First-principles data

| formula | space group | method | result |
|---|---|---|---|
| Na$_2$O | Fd$\bar{3}$m, No. 227 | r²SCAN0 | cell volume V 973.4 Å³; number of atoms in the cell 24 |
| Li$_3$NaFr$_4$Te$_4$ | I$\bar{4}$2m, No. 121 | DFT-HSE06 | conventional cell volume (24 atoms) 910.4 Å³ |
| Cu5InGe | P4/mmm | DFT-PBEsol | conventional cell volume 98.17 Å³; number of atoms in the cell 7 |
| MoWGe$_2$Si$_2$ | Amm2, No. 38 | MACE-MPA-0 (machine-learned potential) | cell volume (12 atoms) 172.9 Å³ |